Calculated properties

formula; space group; functional; remark; result
BaCu(PO4)F; P212121, #19; r2SCAN and HSE06; signs depend on the cell's orientation; "e14 component of the piezoelectric stress tensor 0.06 C/m2; e25 component of the piezoelectric stress tensor 0.15 C/m2; e36 component of the piezoelectric stress tensor -0.09 C/m2"
HgCd2Te3; Cmc21; r2SCAN+rVV10 and r2SCAN; signs depend on the cell's orientation; "e15 component of the piezoelectric stress tensor -0.08 C/m2; e24 component of the piezoelectric stress tensor -0.08 C/m2; e31 component of the piezoelectric stress tensor -0.12 C/m2; e32 component of the piezoelectric stress tensor -0.10 C/m2; e33 component of the piezoelectric stress tensor 0.09 C/m2"
Ba8Bi4O17; P1, #1; DFT (r2SCAN); signs depend on the cell's orientation; "e31 component of the piezoelectric stress tensor 0.09 C/m2; e32 component of the piezoelectric stress tensor -0.13 C/m2; e33 component of the piezoelectric stress tensor 0.44 C/m2; e34 component of the piezoelectric stress tensor -0.05 C/m2; e35 component of the piezoelectric stress tensor -0.08 C/m2; e36 component of the piezoelectric stress tensor -0.14 C/m2"
ZnGaAlTe4; I-4; r2SCAN+rVV10 and r2SCAN; signs depend on the cell's orientation; "e14 component of the piezoelectric stress tensor 0.05 C/m2; e15 component of the piezoelectric stress tensor 0.02 C/m2; e31 component of the piezoelectric stress tensor 0.01 C/m2; e36 component of the piezoelectric stress tensor 0.06 C/m2"
MgZrNi2Bi2; I-42d; DFT (r2SCAN); signs depend on the cell's orientation; "e14 component of the piezoelectric stress tensor 0.02 C/m2; e36 component of the piezoelectric stress tensor 0.10 C/m2"
BaMg3TiN4; Cm, #8; DFT (r2SCAN); signs depend on the cell's orientation; "e11 component of the piezoelectric stress tensor -0.11 C/m2; e12 component of the piezoelectric stress tensor 0.20 C/m2; e13 component of the piezoelectric stress tensor -0.16 C/m2; e15 component of the piezoelectric stress tensor -0.11 C/m2; e24 component of the piezoelectric stress tensor -0.24 C/m2; e26 component of the piezoelectric stress tensor 0.13 C/m2"
La2Al2GeS8; Cmc21; DFT (r2SCAN); signs depend on the cell's orientation; "e15 component of the piezoelectric stress tensor 0.02 C/m2; e24 component of the piezoelectric stress tensor 0.20 C/m2; e31 component of the piezoelectric stress tensor 0.03 C/m2; e32 component of the piezoelectric stress tensor 0.08 C/m2; e33 component of the piezoelectric stress tensor 0.73 C/m2"
BaAg2GeSe2S2; C2, #5; r2SCAN+rVV10 and r2SCAN; signs depend on the cell's orientation; "e34 component of the piezoelectric stress tensor 0.01 C/m2; e36 component of the piezoelectric stress tensor 0.16 C/m2"
BiS2; P21; r2SCAN+rVV10 and r2SCAN; signs depend on the cell's orientation; "e14 component of the piezoelectric stress tensor 0.00 C/m2; e16 component of the piezoelectric stress tensor 0.01 C/m2; e21 component of the piezoelectric stress tensor -0.14 C/m2; e22 component of the piezoelectric stress tensor -0.39 C/m2; e23 component of the piezoelectric stress tensor 0.06 C/m2; e25 component of the piezoelectric stress tensor 0.00 C/m2"
KTbP4O12; P21, #4; DFT (r2SCAN); signs depend on the cell's orientation; "e14 component of the piezoelectric stress tensor -0.12 C/m2; e16 component of the piezoelectric stress tensor 0.05 C/m2; e21 component of the piezoelectric stress tensor -0.11 C/m2; e22 component of the piezoelectric stress tensor -0.34 C/m2; e23 component of the piezoelectric stress tensor 0.11 C/m2; e25 component of the piezoelectric stress tensor -0.21 C/m2"
La3AlVSe7; P63, #173; r2SCAN+rVV10 and HSE06; signs depend on the cell's orientation; "e14 component of the piezoelectric stress tensor -0.06 C/m2; e15 component of the piezoelectric stress tensor 0.14 C/m2; e31 component of the piezoelectric stress tensor 0.24 C/m2; e33 component of the piezoelectric stress tensor -1.19 C/m2"
SeS2; P1; r2SCAN+rVV10 and r2SCAN; signs depend on the cell's orientation; "e31 component of the piezoelectric stress tensor 0.00 C/m2; e32 component of the piezoelectric stress tensor 0.00 C/m2; e33 component of the piezoelectric stress tensor 0.00 C/m2; e34 component of the piezoelectric stress tensor 0.02 C/m2; e35 component of the piezoelectric stress tensor -0.02 C/m2; e36 component of the piezoelectric stress tensor -0.02 C/m2"